r²SCAN+rVV10 gives Sn3Sb2Te3 (space group Pmn21) a volume of the conventional unit cell (Z = 2) of 512.8 Å³ and a volume per atom of 32.05 Å³.
DFT (PBEsol) predicts that NaInSnF6 (space group P312) has a volume of the conventional unit cell (9 atoms) of 162.5 Å³.
DFT (PBEsol) gives La3Ag2NiGa2Sn (space group Cm) a volume of the conventional unit cell of 803.0 Å³ and a number of formula units Z of 4.
vdW-DF-cx predicts that AuCu (space group Pm-3m) has a volume of the conventional unit cell (Z = 1) of 28.92 Å³ and a volume per atom of 14.46 Å³.
PET-OMat-S (machine-learned potential) gives AuZr2 (space group I4/mmm) a volume of the conventional unit cell (Z = 2) of 127.6 Å³.
WC gives La2AgAu (space group R3m) a volume of the conventional unit cell (hexagonal axes) of 352.3 Å³ and a number of formula units Z of 3.
DFT (PBEsol) gives InAlP2 (space group P-4m2) a volume of the conventional unit cell of 91.00 Å³ and a number of formula units Z of 1.
r2SCAN meta-GGA gives CaFeO2 (space group P-42_1m) a volume of the conventional unit cell (Z = 2) of 99.76 Å³ and a volume per atom of 12.47 Å³.
DFT (PBEsol) gives cinnabar-type HgSe (space group P3_221) a volume of the conventional unit cell of 151.9 Å³ and a number of formula units Z of 3.
DFT (PBEsol) predicts that CaLa2Bi2 (space group P4/mbm) has a volume of the conventional unit cell of 328.2 Å³ and a number of formula units Z of 2.
DFT (PBEsol) gives TaPd2 (space group Immm) a volume of the conventional unit cell (6 atoms) of 91.58 Å³.
r2SCAN meta-GGA predicts that Hf3ZrCN3 (space group Immm) has a volume of the conventional unit cell (Z = 2) of 191.2 Å³.
BEEF-vdW gives In5SnSb2AsTe (space group P1) a volume of the conventional unit cell (10 atoms) of 366.0 Å³ and a volume per atom of 36.60 Å³.
DFT (PBEsol) predicts that MgLa2TlN (space group P4/mmm) has a volume of the conventional unit cell of 116.1 Å³ and a number of formula units Z of 1.
r²SCAN+rVV10 predicts that Sb3Te5 (space group P2/c) has a volume of the conventional unit cell (Z = 8) of 2126 Å³.
PET-OMat-S+D3(BJ) (machine-learned potential) predicts that Sn2SSe3 (space group Pc) has a volume of the conventional unit cell (12 atoms) of 300.3 Å³ and a volume per atom of 25.03 Å³.
r2SCAN meta-GGA gives CaAs2N4 (space group Cc) a volume of the conventional unit cell (28 atoms) of 384.8 Å³.
r²SCAN+SOC gives FeP (space group Cmcm) a volume of the conventional unit cell (Z = 4) of 87.30 Å³.
r²SCAN+rVV10 predicts that Tl4HgI2Cl4 (space group P4/mnc) has a volume of the conventional unit cell of 675.8 Å³ and a number of atoms in the cell of 22.
r2SCAN meta-GGA predicts that Ni6Ga2O7 (space group Fm-3m) has a volume of the conventional unit cell (60 atoms) of 584.4 Å³.
DFT (PBE) gives CaPd2Ge2 (space group I4/mmm) a volume of the conventional unit cell of 192.6 Å³ and a number of formula units Z of 2.
SevenNet-0 (machine-learned potential) predicts that ZrTiS4 (space group P2_1) has a volume of the conventional unit cell of 228.4 Å³ and a number of formula units Z of 2.
r2SCAN meta-GGA gives Na2OsZnC6N6 (space group Fm-3m) a volume of the conventional unit cell of 1188 Å³ and a number of formula units Z of 4.
MS0 predicts that In3Al2P2As3 (space group Imm2) has a volume of the conventional unit cell (20 atoms) of 504.0 Å³.